Computed values

vacancy-ordered double perovskite cesium hexachlorostannate(IV) (Fm-3m, cubic) by DFT (r2SCAN) => unit-cell volume (36 atoms) 1152 Å³
CuAl (Pm-3m, cubic) by PET-OMat-S (machine-learned potential) => unit-cell volume (2 atoms) 26.36 Å³, volume per atom 13.18 Å³